Simulation summary

crystal, symmetry, system, functional, result
Li2CuTaS4, Pc, -, PET-MAD-S 1.6 (machine-learned potential), shear modulus (Hill average) 16.21 GPa; Young's modulus (Hill average) 43.17 GPa; Poisson's ratio (Hill average) 0.331; longitudinal speed of sound in a polycrystal 4.065 km/s; transverse speed of sound in a polycrystal 2.042 km/s; elastic Debye temperature 248.6 K
rhombohedral Ga3N2As, R32, -, rVV10, shear modulus (Hill average) 15.93 GPa; Young's modulus (Hill average) 42.01 GPa; elastic constant C11 164.1 GPa; elastic constant C12 57.38 GPa; elastic constant C13 11.77 GPa
LaNiGeN, P4/nmm, -, PET-OMat-S (machine-learned potential), shear modulus (Hill average) 54.79 GPa; Young's modulus (Hill average) 143.2 GPa; elastic constant C11 167.4 GPa; elastic constant C12 83.37 GPa; elastic constant C13 99.04 GPa; elastic constant C33 233.1 GPa
monoclinic Ta2WVC2, Pm, -, PET-OMat-S (machine-learned potential), shear modulus (Hill average) 128.2 GPa; Young's modulus (Hill average) 327.7 GPa; Poisson's ratio (Hill average) 0.278; longitudinal speed of sound in a polycrystal 5.592 km/s; transverse speed of sound in a polycrystal 3.101 km/s; elastic Debye temperature 438.7 K
trigonal Zn2Al2Se5, P-3m1, -, PBEsol+D3(BJ), shear modulus (Hill average) 24.54 GPa; Young's modulus (Hill average) 63.57 GPa; elastic constant C11 106.3 GPa; elastic constant C12 43.71 GPa; elastic constant C13 23.52 GPa
trigonal Ga5AlN3As3, P3m1, -, SevenNet-0 (machine-learned potential), shear modulus (Hill average) 17.98 GPa; Young's modulus (Hill average) 48.83 GPa; elastic constant C11 75.51 GPa; elastic constant C12 52.78 GPa; elastic constant C13 40.64 GPa; elastic constant C33 97.55 GPa
Na3LiSn2O6, P1, -, PBEsol, shear modulus (Hill average) 26.41 GPa; Young's modulus (Hill average) 69.19 GPa; highest zone-centre vibration of the computed cell 670.1 cm⁻¹; Poisson's ratio (Hill average) 0.310; longitudinal speed of sound in a polycrystal 4.876 km/s; transverse speed of sound in a polycrystal 2.560 km/s
monoclinic Ta3NbAsP3, Cm, -, PET-OMat-S (machine-learned potential), shear modulus (Hill average) 107.0 GPa; Young's modulus (Hill average) 271.4 GPa; highest zone-centre vibration of the computed cell 395.1 cm⁻¹; energy of mixing from Nb4AsP3 and Ta4AsP3 in the Cm structure 1.424 meV/atom; Poisson's ratio (Hill average) 0.269; longitudinal speed of sound in a polycrystal 5.762 km/s
rhombohedral InIrF6, R-3, -, PET-MAD-S 1.6 (machine-learned potential), shear modulus (Hill average) 24.65 GPa; Young's modulus (Hill average) 62.54 GPa; elastic constant C11 66.82 GPa; elastic constant C12 18.12 GPa; elastic constant C13 42.59 GPa; elastic constant C33 88.80 GPa
rhombohedral BaOsF6, R-3m, -, SevenNet-l3i5 (machine-learned potential), shear modulus (Hill average) 14.77 GPa; Young's modulus (Hill average) 39.98 GPa; elastic constant C11 60.32 GPa; elastic constant C12 35.70 GPa; elastic constant C13 32.65 GPa; elastic constant C33 92.67 GPa
tetragonal Cs2MgGeTe4, I-42m, -, PET-OMAD-S (machine-learned potential), shear modulus (Hill average) 9.18 GPa; Young's modulus (Hill average) 23.44 GPa; elastic constant C11 30.30 GPa; elastic constant C12 10.86 GPa; elastic constant C13 7.64 GPa; elastic constant C33 46.32 GPa
trigonal TiPt3S8, P-3m1, -, rVV10, shear modulus (Hill average) 31.11 GPa; Young's modulus (Hill average) 77.15 GPa; elastic constant C11 168.9 GPa; elastic constant C12 51.11 GPa; elastic constant C13 26.03 GPa; elastic constant C33 35.40 GPa
Ti4Al3, P6/mmm, -, SevenNet-0 (machine-learned potential), shear modulus (Hill average) 35.41 GPa; Young's modulus (Hill average) 96.02 GPa; elastic constant C11 154.0 GPa; elastic constant C12 86.26 GPa; elastic constant C13 87.32 GPa; elastic constant C33 169.8 GPa
orthorhombic CsLiHgTe2, Cmme, -, PET-MAD-S 1.6 (machine-learned potential), shear modulus (Hill average) 7.60 GPa; Young's modulus (Hill average) 19.32 GPa; Poisson's ratio (Hill average) 0.271; longitudinal speed of sound in a polycrystal 2.129 km/s; transverse speed of sound in a polycrystal 1.192 km/s; elastic Debye temperature 118.6 K
monoclinic NaSr2AcTe4, P2/m, -, MACE-MPA-0 (machine-learned potential), shear modulus (Hill average) 19.14 GPa; Young's modulus (Hill average) 47.78 GPa; Poisson's ratio (Hill average) 0.248; longitudinal speed of sound in a polycrystal 3.325 km/s; transverse speed of sound in a polycrystal 1.923 km/s; elastic Debye temperature 189.8 K
hexagonal ZrNbAlC, P63mc, -, SevenNet-0 (machine-learned potential), shear modulus (Hill average) 46.37 GPa; Young's modulus (Hill average) 124.4 GPa; elastic constant C11 183.3 GPa; elastic constant C12 91.05 GPa; elastic constant C13 108.8 GPa; elastic constant C33 196.4 GPa
monoclinic Co2CuPtNi2Si6, Pc, superlattice with 2/2 periodicity, PET-OMat-S (machine-learned potential), shear modulus (Hill average) 31.03 GPa; Young's modulus (Hill average) 87.39 GPa; Poisson's ratio (Hill average) 0.408; longitudinal speed of sound in a polycrystal 5.431 km/s; transverse speed of sound in a polycrystal 2.140 km/s; elastic Debye temperature 303.0 K
FeCo3Ni4, Immm, -, EAM (force field), shear modulus (Hill average) 68.63 GPa; Young's modulus (Hill average) 181.6 GPa; Poisson's ratio (Hill average) 0.323; longitudinal speed of sound in a polycrystal 5.473 km/s; transverse speed of sound in a polycrystal 2.799 km/s; elastic Debye temperature 418.8 K
trigonal SrMgCu2As2, P-3m1, -, r2SCAN, shear modulus (Hill average) 37.33 GPa; Young's modulus (Hill average) 95.28 GPa; elastic constant C11 173.4 GPa; elastic constant C12 53.90 GPa; elastic constant C13 35.78 GPa; elastic constant C33 85.47 GPa
tetragonal HfGeTe, P4/nmm, -, PBEsol, shear modulus (Hill average) 67.54 GPa; Young's modulus (Hill average) 167.0 GPa; elastic constant C11 171.8 GPa; elastic constant C12 75.61 GPa; elastic constant C13 71.74 GPa; elastic constant C33 169.4 GPa
tetragonal Na2SrSbF, P4/mmm, -, PET-MAD-S 1.6 (machine-learned potential), shear modulus (Hill average) 34.41 GPa; Young's modulus (Hill average) 80.22 GPa; elastic constant C11 99.00 GPa; elastic constant C12 12.59 GPa; elastic constant C13 13.66 GPa; elastic constant C33 82.89 GPa
BiSb3P4Te4, P1, -, MACE-MPA-0+D3(BJ) (machine-learned potential), shear modulus (Hill average) 9.47 GPa; Young's modulus (Hill average) 24.83 GPa; Poisson's ratio (Hill average) 0.311
trigonal Fr2SnH6, P-3m1, -, PET-MAD-S 1.6+D3(BJ) (machine-learned potential), shear modulus (Hill average) 8.35 GPa; Young's modulus (Hill average) 21.35 GPa; elastic constant C11 30.21 GPa; elastic constant C12 14.19 GPa; elastic constant C13 8.86 GPa; elastic constant C33 23.28 GPa
monoclinic CaZrSi2O7, C2, -, PBEsol, shear modulus (Hill average) 60.49 GPa; Young's modulus (Hill average) 158.7 GPa; Poisson's ratio (Hill average) 0.312; longitudinal speed of sound in a polycrystal 7.807 km/s; transverse speed of sound in a polycrystal 4.081 km/s; elastic Debye temperature 586.5 K